HSEsol predicts that the (001) monoclinic Cs2Po5 surface (C2/m) (10.6 Å thin film) (remark: doubtful: it includes the strain energy of another functional's geometry) has a γ_surf of 0.16 J m-2.

r²SCAN gives monoclinic Bi2(SO4)3 (C2/c) a hole Fröhlich coupling constant of 9.89 and a mean energy of the longitudinal polar phonons of 44 meV.